{"compound": "Hf2PdAg", "space_group": "Fm-3m, no. 225", "method": "GGA-PBEsol", "unit cell volume (16 atoms) [Å³]": 293.7}
{"compound": "MnFe3", "space_group": "Fm-3m, no. 225", "method": "r²SCAN", "unit cell volume (16 atoms) [Å³]": 200.5}
{"compound": "Ta2NbHfN4", "space_group": "Pmm2, no. 25", "method": "PET-OMat-S (machine-learned potential)", "unit cell volume [Å³]": 89.54, "number of formula units Z": 1}
{"compound": "cubic boron arsenide", "space_group": "F-43m, no. 216", "method": "GFN1-xTB (tight binding)", "unit cell volume (Z = 4) [Å³]": 104.5, "volume per atom [Å³]": 13.06}
{"compound": "CrRu3B8", "space_group": "Pmm2, no. 25", "method": "GGA-PBEsol", "unit cell volume (Z = 1) [Å³]": 103.1}
{"compound": "Ca7Y8Mn8GeNb8O48", "space_group": "P1, no. 1", "method": "r²SCAN", "unit cell volume [Å³]": 972.8, "number of formula units Z": 1, "volume per atom [Å³]": 12.16}
{"compound": "Ge3Sn3N8", "space_group": "P-6", "method": "GGA-PBEsol", "unit cell volume (14 atoms) [Å³]": 198.7}
{"compound": "TaV2N3", "space_group": "P63mc", "method": "GGA-PBEsol", "unit cell volume (12 atoms) [Å³]": 134.2}